We ran PBE0 on the H–S complex (H_i–S_O) in m-hafnium oxide (remark: S_O–H_i(+7) is lower with its parts further apart; S_O–H_i(+7) may not be converged; S_O–H_i(+5) may not be converged; a level of S_O–H_i may be missing) and found that its transition level above valence band (+7/+5) is 1.19 eV.
We ran r2SCAN+rVV10 with HSE06 band edges on an Ag-on-Ga antisite defect (AgGa) in chalcopyrite silver gallium telluride and found that its transition level above valence band (0/-1) is 0.08 eV, its transition level below conduction band (0/-1) is 1.16 eV, its transition level above valence band (-1/-2) is 0.38 eV and its transition level below conduction band (-1/-2) is 0.86 eV.
We ran r2SCAN with HSE06 band edges on substitutional Sb on the Mo site (SbMo) in molybdenum trioxide in Pna2_1 and found that its transition level above valence band (+3/+2) is 0.01 eV and its transition level below conduction band (+3/+2) is 3.07 eV.
We ran r2SCAN with HSE06 band edges on a Co interstitial (Co_i) in periclase (magnesium oxide) (remark: further charges may be stable) and found that its transition level above valence band (0/-1) is 6.26 eV and its transition level below conduction band (0/-1) is 0.28 eV.
When the vacancy–F complex (VS–FS) in molybdenite (molybdenum disulfide) in P6_3/mmc is calculated with HSE06 hybrid DFT (remark: F_S–v_S(+1) has its parts in two layers), the transition level above valence band (+1/0) is 0.26 eV and the transition level below conduction band (+1/0) is 1.17 eV.
When Ag vacancy in kesterite Ag2ZnGeS4 in I-4 (site 2c at 0 0.5 0.25) is calculated with r2SCAN with HSE06 band edges, the transition level above valence band (0/-1) is 0.12 eV and the transition level below conduction band (0/-1) is 2.04 eV.
We ran HSE06 hybrid DFT on substitutional N on the Se site (NSe) in rocksalt calcium selenide in Fm-3m and found that its transition level above valence band (0/-1) is 0.95 eV and its transition level below conduction band (0/-1) is 2.02 eV.
We ran HSE06 hybrid DFT on B vacancy in CaMgB14 in Imma (site 8h at 0 0.14 0.38) and found that its transition level above valence band (0/-1) is 1.38 eV, its transition level below conduction band (0/-1) is 0.40 eV and its transition level above valence band (-1/-2) is 1.60 eV.
We ran r2SCAN with HSE06 band edges on a H interstitial (H_i) in B-type scandium oxide and found that its transition level above valence band (+1/-1) is 3.62 eV and its transition level below conduction band (+1/-1) is 1.61 eV.
We ran HSE06 hybrid DFT on O on N's site in ScGa7N8 in Cm (site 2a at 0.76 0 0.65) and found that its transition level above valence band (+1/0) is 3.36 eV and its transition level below conduction band (+1/0) is 0.03 eV.
When the S–In complex (SO–InGa) in β-gallium oxide is calculated with r2SCAN meta-GGA, the transition level above valence band (+2/0) is 0.68 eV.
We ran DD-RSH-CAM on F on S's site in NbS3-I in P-1 (site 2i at 0.04 0.13 0.84) and found that its transition level above valence band (+1/0) is 0.34 eV, its transition level below conduction band (+1/0) is 0.77 eV, its transition level above valence band (0/-1) is 0.80 eV and its transition level below conduction band (0/-1) is 0.31 eV.
When a N-on-Al antisite defect (NAl) in ScAl3N4 in Cm (2a site at (0.49, 0, 0.49)) is calculated with HSE06 hybrid DFT, the transition level above valence band (+2/0) is 1.71 eV, the transition level below conduction band (+2/0) is 3.32 eV, the transition level above valence band (0/-1) is 2.84 eV, the transition level below conduction band (0/-1) is 2.19 eV, the transition level above valence band (-3/-4) is 4.56 eV and the transition level below conduction band (-3/-4) is 0.47 eV.
When N on O's site in GeAs2O4 in P21/c (site 4e at 0.17 0.23 0.81) is calculated with HSE06 hybrid DFT (remark: further charges may be stable), the transition level above valence band (+1/-1) is 1.11 eV and the transition level below conduction band (+1/-1) is 2.87 eV.
When a Se-site vacancy (VSe) in As2SeS2 in P2_1/c is calculated with r2SCAN+rVV10 with HSE06 band edges (remark: further charges may be stable), the transition level above valence band (+2/0) is 0.70 eV, the transition level below conduction band (+2/0) is 1.09 eV, the transition level above valence band (0/-1) is 1.33 eV and the transition level below conduction band (0/-1) is 0.46 eV.
We ran DD-RSH-CAM on a P-site vacancy (VP) in IrPS in P2_13 and found that its transition level above valence band (+1/0) is 1.09 eV, its transition level below conduction band (+1/0) is 1.44 eV, its transition level above valence band (0/-1) is 1.52 eV, its transition level below conduction band (0/-1) is 1.00 eV, its transition level above valence band (-1/-2) is 1.92 eV and its transition level below conduction band (-1/-2) is 0.61 eV.
When Li on Mg's site in Mg3HgSe4 in Pmn21 (site 4b at 0.25 0.33 0.5) is calculated with r2SCAN+rVV10 with HSE06 band edges (remark: further charges may be stable), the transition level above valence band (0/-1) is 0.59 eV and the transition level below conduction band (0/-1) is 1.98 eV.
We ran DD-RSH-CAM on substitutional P on the Si site (PSi) in Al2Si2O7 in C2/c and found that its transition level above valence band (+1/-1) is 7.75 eV and its transition level below conduction band (+1/-1) is 1.95 eV.
When a F-on-S antisite defect (FS) in SrCuSF in P4/nmm is calculated with HSE06 hybrid DFT, the transition level above valence band (+1/-1) is 1.41 eV and the transition level below conduction band (+1/-1) is 1.46 eV.
When substitutional Ag on the Ti site (AgTi) in a-TiO2 (averaged over sites) is calculated with HSE06 hybrid DFT (remark: this method failed its lab check; a learned potential made the glass), the transition level above valence band (0/-1) is 1.79 eV, the transition level below conduction band (0/-1) is 2.45 eV, the transition level above valence band (-1/-2) is 1.84 eV, the transition level below conduction band (-1/-2) is 2.40 eV, the transition level above valence band (-2/-3) is 2.04 eV and the transition level below conduction band (-2/-3) is 2.20 eV.
We ran r2SCAN+rVV10 with HSE06 band edges on a Bi-site vacancy (VBi) in Ba2ZnBi2 in Ibam (remark: further charges may be stable) and found that its transition level above valence band (+1/0) is 0.53 eV and its transition level below conduction band (+1/0) is 0.02 eV.
We ran DD-RSH-CAM on substitutional Li on the Zn site (LiZn) in CdZnTe2 in Cm (2a site at (0.49, 0, 0.49)) (remark: further charges may be stable) and found that its transition level above valence band (+1/-1) is 0.05 eV and its transition level below conduction band (+1/-1) is 2.20 eV.
We ran r2SCAN with HSE06 band edges on substitutional S on the O site (SO) in Ti2O(PO4)2 in P-1 (site multiplicity 2, Wyckoff letter i, coordinates 0.13, 0.78, 0.98) and found that its transition level above valence band (+2/+1) is 1.46 eV, its transition level below conduction band (+2/+1) is 3.34 eV, its transition level above valence band (+1/0) is 1.77 eV and its transition level below conduction band (+1/0) is 3.03 eV.
When a Ca self-interstitial (Ca_i) in Ca3B2N4 in Pnnm is calculated with r2SCAN with HSE06 band edges (remark: further charges may be stable), the transition level above valence band (+2/+1) is 3.45 eV, the transition level below conduction band (+2/+1) is 0.12 eV, the transition level above valence band (+1/0) is 3.54 eV and the transition level below conduction band (+1/0) is 0.03 eV.